Calculated properties

Rb2CeAcSe4 [P2/m, no. 10] by r²SCAN+rVV10 => average Bader volume of Rb 29.4 Å^3, average Bader volume of Ce 22.0 Å^3, average Bader volume of Ac 26.0 Å^3, average Bader volume of Se 42.2 Å^3
LiPbRu2O8 [C2/m, no. 12] by r2SCAN => N(E_F) with SOC 0.21 per eV per atom
Na2Ho2B2TeO10 [P2_1/c, no. 14], at 300 K by r2SCAN => lattice contribution to the thermal conductivity parallel to a 2.7 W m-1 K-1, κ_ph ∥ b 3.6 W m-1 K-1, phonon thermal conductivity parallel to c 4.2 W m-1 K-1
Ge2WSe7 [C2/m, no. 12] by r²SCAN+rVV10 => net spin moment 0.00 μB/atom
Ti2PdNi3Al2 [P-4m2, no. 115] by PET-OMat-S (machine-learned potential) => C44 78.45 GPa, polycrystalline Poisson's ratio ν (Hill average) 0.365, polycrystalline longitudinal sound velocity 5.787 km/s, transverse acoustic velocity v_T in polycrystalline form 2.667 km/s, elastic Debye temperature θ_D 376.4 K
BaMgB2O5 [P2_1/c, no. 14] by r2SCAN => stiffness coefficient c46 -20.4 GPa
C10H17O2PS [C2, no. 5] by r²SCAN+rVV10 shifted to the HSE06 gap => refractive index at 589 nm at 25° to the c axis 1.66, index of refraction along b at a wavelength of 589 nm 1.67, n(589 nm) at 29° from the a axis 1.77
CoCr(BO3)2 [R-3, no. 148] by r²SCAN+U => net spin moment 0.00 μB/atom
Cs2TiF6 [Fm-3m], (110) surface, 9.5 Å film by HISS+SOC => valence band maximum below the vacuum level 10.62 eV
Ba3Ga2Ge4O14 [P321], at 600 K by r2SCAN => 50% thermal conductivity accumulation frequency 50 cm^-1, 90% thermal conductivity accumulation frequency 137 cm^-1
SmMg2H7 [P41212] by r2SCAN => powder d_eff 0.00 pm/V, maximum second-order NLO coefficient d for co-polarized fundamental and SH waves 0.00 pm/V
cubic MgAu (111) deposited on cubic ruthenium disulfide (100) by r²SCAN+rVV10 (remark: this method failed a lab check: work of separation) => W_sep 1.40 J/m^2
Zr3TaV8 [R3m, no. 160] by r2SCAN => theoretical VBM–CBM gap 0.00 eV
Sr4Hf3O10 [Cmce] by r2SCAN => 5d-projected electron count per Hf site in the occupied bands 1.8, VBM-referenced center of mass of the occupied Hf 5d partial DOS -2.70 eV, 2p-projected electron count per O site in the occupied bands 5.1, VBM-referenced center of mass of the occupied O 2p partial DOS -1.58 eV
Ag4TiTe4 [I-42m], -4.5% biaxial strain in the (110) plane, other dimensions held by r2SCAN (remark: without LO-TO splitting) => highest Γ-point phonon frequency 276 cm^-1
InGa3Te3S [P3m1, no. 156], at 0.5 GPa by MACE-MPA-0+D3(BJ) (machine-learned potential) => softest optical mode frequency at q = 0 (negative if unstable) 23.94 cm^-1